Simulation summary

## crystalline Hf3MoC4/a-Al2O3, interfacial oxygen 4.5 nm⁻²
r²SCAN with HSE06 band edges results
remark: a learned potential made the glass; doubtful
hole barrier: 4.261 eV

## Sr3Si/a-Al2O3
r²SCAN with HSE06 band edges results
remark: a learned potential made the glass; doubtful
hole barrier: 5.028 eV

## Ga3Nb/a-SiO2
r²SCAN with HSE06 band edges results
remark: a learned potential made the glass; doubtful
hole barrier: 4.939 eV

## CaRu/a-ZrO2
r²SCAN with HSE06 band edges results
remark: a learned potential made the glass; doubtful
hole barrier: 4.32 eV

## crystalline Ir3Hf/a-ZrO2, interfacial oxygen 2 nm⁻²
r²SCAN with HSE06 band edges results
remark: a learned potential made the glass; doubtful
hole barrier: 3.25 eV

## largely disordered V3La/a-ZrO2, interfacial oxygen 2 nm⁻²
r²SCAN with HSE06 band edges results
remark: a learned potential made the glass; doubtful
hole barrier: 4.375 eV

## a-B0.7Ba0.3O1.35–GaN interface
r²SCAN with hybrid band edges results
remark: a learned potential made the glass
hole barrier: 1.639 eV

## single-layer Bi2Te3 in contact with MoSi2 (110)
r²SCAN+rVV10 with HSE06 band edges results
remark: this method failed a lab check: a barrier's change between two contacts, against spectra
hole barrier: 1.35 eV

## a-Al0.9Nb0.1O1.6–4H-SiC interface
r²SCAN with hybrid band edges results
remark: a learned potential made the glass
hole barrier: 3.057 eV

## a-Si0.9La0.1O1.67N0.19–GaN interface
r²SCAN with hybrid band edges results
remark: a learned potential made the glass
hole barrier: 0.719 eV

## Ni3Co/a-ZrO2
r²SCAN with HSE06 band edges results
remark: a learned potential made the glass; doubtful
hole barrier: 3.528 eV

## largely disordered BaPt/a-ZrO2, interfacial oxygen 2 nm⁻²
r²SCAN with HSE06 band edges results
remark: a learned potential made the glass; doubtful
hole barrier: 4.234 eV

## Al/a-Al2O3
r²SCAN with HSE06 band edges results
remark: a learned potential made the glass; doubtful
hole barrier: 4.61 eV

## Al3Fe/a-ZrO2
r²SCAN with HSE06 band edges results
remark: a learned potential made the glass; doubtful
hole barrier: 4.311 eV

## ZrN (100) (Fm-3m)/Bi12GeO20 (100) (I23)
r²SCAN+rVV10 with HSE06 band edges results
remark: this method failed a lab check: a barrier's change between two metals on one substrate
hole barrier: 3.13 eV

## a-Zr0.8Zn0.2O1.8–GaN interface
r²SCAN with hybrid band edges results
remark: a learned potential made the glass
hole barrier: 0.769 eV